Simulation summary

AgCuIn2Sn2S8 (Imm2) by HSE06 with spin-orbit coupling → E_g,dir − E_g (HSE06+SOC) 0.13 eV, HSE06 energy gap without minus with spin-orbit interaction 0.00 eV
orthorhombic AgSbSe (Pnma, #62) by HSE06 with spin-orbit coupling → E_g,dir − E_g (HSE06+SOC) 0.00 eV, HSE06 energy gap without minus with spin-orbit interaction 0.13 eV